First-principles data

Within r2SCAN meta-GGA, Hf₂IrMn in P4/mmm, no. 123 is found to have an atomization energy per atom of 6.35 eV per atom, a DOS at EF of 0.28 per eV per atom, a γ_bare of 2.64 mJ/(mol K²), a mass density of 15.2 g/cm³ and an energy of formation including the spin-orbit interaction of -0.597 eV per atom.
Measurements on PPt3Sr (P4/nmm) find a Sommerfeld coefficient of 12.7 mJ/(mol K²) (polycrystal, specific heat). Within r2SCAN meta-GGA, PPt₃Sr in P4mm, no. 99 is found to have an E_hull of 9 meV/atom, an atomization energy per atom of 5.37 eV per atom, a DOS at EF of 0.63 per eV per atom, a γ_bare of 7.45 mJ/(mol K²), a mass density of 12.74 g/cm³ and an energy of formation including the spin-orbit interaction of -0.886 eV per atom.
Al₂Ir₃Mo in P4/mmm, no. 123 was studied in PBEsol+DMFT, where its γel equals 3.276 mJ/(mol K²).
Rb2MnF6 in P63mc was studied in r²SCAN+U, where its S_vib(50 K) equals 38.7 J/(mol K), its S_vib(100 K) equals 99.0 J/(mol K), its S_vib(200 K) equals 194.4 J/(mol K), its S_vib(298 K) equals 265.5 J/(mol K), its S_vib(600 K) equals 407.7 J/(mol K) and its S_vib(1000 K) equals 518.4 J/(mol K).
Within r2SCAN meta-GGA, N₂Sc₉Sn₃ in P3̄m1, no. 164 is found to have an E_hull of 17 meV/atom, an atomization energy per atom of 5.02 eV per atom, a DOS at EF of 0.64 per eV per atom, a γ_bare of 21.0 mJ/(mol K²), a mass density of 4.88 g/cm³ and an energy of formation including the spin-orbit interaction of -1.052 eV per atom.
Within PBEsol+DMFT, CrHf₂Mn in Fm3̄m, no. 225 (-2% axial strain in the [111] direction) is found to have a γel of 42.08 mJ/(mol K²).
IrMn₅ in Cmmm, no. 65 was studied in r2SCAN meta-GGA, where its E_hull equals 12 meV/atom, its atomization energy per atom equals 4.11 eV per atom, its DOS at EF equals 0.40 per eV per atom, its γ_bare equals 5.64 mJ/(mol K²), its mass density equals 9.20 g/cm³ and its energy of formation including the spin-orbit interaction equals -0.228 eV per atom.
Cr₃Cu₂HfS₈ in Pmna, no. 53 was studied in r2SCAN meta-GGA, where its E_hull equals 0.0 meV/atom, its atomization energy per atom equals 4.52 eV per atom, its DOS at EF equals 0.32 per eV per atom, its γ_bare equals 10.6 mJ/(mol K²), its mass density equals 4.78 g/cm³ and its energy of formation including the spin-orbit interaction equals -1.071 eV per atom.
Ba4GaSi3 in Pmm2 was studied in r2SCAN meta-GGA, where its E_hull equals 14 meV/atom, its atomization energy per atom equals 3.64 eV per atom, its DOS at EF equals 0.36 per eV per atom, its γ_bare equals 6.72 mJ/(mol K²) and its mass density equals 4.47 g/cm³.
Within PBEsol+DMFT, CoFeSiTi in F4̄3m, no. 216 is found to have a γel of 23.364 mJ/(mol K²).
Within r2SCAN meta-GGA, AlMnNi₂ in Fm3̄m, no. 225 is found to have a molar heat capacity at constant volume at 50 K of 14.0 J/(mol K), a molar heat capacity at constant volume at 100 K of 47.6 J/(mol K), a molar heat capacity at constant volume at 200 K of 80.0 J/(mol K), a molar heat capacity at constant volume at 298 K of 90.0 J/(mol K), a molar heat capacity at constant volume at 600 K of 97.2 J/(mol K) and a molar heat capacity at constant volume at 1000 K of 98.8 J/(mol K).
As measured, Ag2S (P21/c) has a cohesive energy of 3.03 eV per atom (heats of formation). As measured, Ag2S (beta) has a density of 7.32 g/cm³ (298 K). Within r2SCAN meta-GGA, Ag₂S in P2₁2₁2₁, no. 19 is found to have an E_hull of 21 meV/atom, an atomization energy per atom of 3.00 eV per atom, a DOS at EF of 0.017 per eV per atom, a γ_bare of 0.12 mJ/(mol K²) and a mass density of 7.50 g/cm³.